## Sn2STe (space group C2/m), on the lattice of Ge2STe
HSE06 results
calculated band gap: 0.00 eV

## film of Mo3Pb on a-HfO2
r2SCAN with HSE06 band edges results
remark: a learned potential made the glass; doubtful
hole barrier height: 3.618 eV

## La6IrO12 (space group R-3)
r²SCAN results
mass per unit volume: 6.65 g/cm^3
energy above the convex hull of competing phases: -12 meV atom⁻¹
cohesive energy Ec: 6.53 eV per atom

## K2PtCl6-type rubidium hexachlorotellurate
r2SCAN+rVV10 results
number of electrons in occupied 4p states per Rb atom: 6.0
Rb 4p-band center vs. VBM (occupied states): -9.57 eV
number of electrons in occupied 5s states per Te atom: 2.0
Te 5s-band center vs. VBM (occupied states): -10.54 eV
number of electrons in occupied 5p states per Te atom: 2.6
number of electrons in occupied 3p states per Cl atom: 5.5

## KRhSeS (space group R3m)
r2SCAN shifted to the HSE06 gap results
refractive index for 589 nm light polarised normal to the c axis: 3.71
refractive index nc at 589 nm: 2.91

## bismuth metasilicate (space group Cmc2_1)
r2SCAN+rVV10 results
shear modulus μ: 53 GPa
Young's modulus E: 133 GPa

## SrTiV2O8 (space group P-3m1)
r²SCAN results
abs(CQ) for Ti: 12.8 MHz
Ti NQR frequency ν_NQR (highest line): 2.75 MHz
principal component of the electric field gradient at the vanadium site: 0.146 ×10²¹ V/m²
V quadrupolar asymmetry parameter ηQ: 0.00
abs(CQ) for V: 0.184 MHz
V NQR frequency ν_NQR (highest line): 0.039 MHz

## Cs3RbTe2 (space group P-4m2)
r2SCAN+rVV10 results
me* (DOS): 0.33 m_0
effective density of states for electrons at T = 300 K: 4.7e+18 cm⁻³
gap to the next-higher conduction band: 0.56 eV
effective mass of holes: 3.1 m_0
hole DOS mass mdh: 3.4 m_0
valence-band effective DOS at 300 K: 1.6e+20 cm⁻³

## Th3Bi4 (space group I-43d)
r2SCAN+rVV10 results
lattice vibrational free energy at 50 K: 14 meV atom⁻¹
lattice vibrational free energy at 100 K: 6 meV atom⁻¹
lattice vibrational free energy at 200 K: -27 meV atom⁻¹
lattice vibrational free energy at 298 K: -72 meV atom⁻¹
lattice vibrational free energy at 600 K: -253 meV atom⁻¹
lattice vibrational free energy at 1000 K: -555 meV atom⁻¹

## P63/mmc BaAgP(0001) on F-43m GaAs(111)B
r2SCAN+rVV10 with HSE06 band edges results
valence band step from GaAs to BaAgP: 0.40 eV
conduction band step from GaAs to BaAgP: -0.17 eV

## Sc4Co7Ge6 (space group Im-3m), (100) facet, half a plane of Sc4Co2 termination above Ge
r²SCAN results
γ_surf: 2.27 J/m²

## HoB12H12 (space group C2/c)
r²SCAN results
effective mass of holes in the a direction: 1.9 m_0
effective hole mass parallel to b: 25 m_0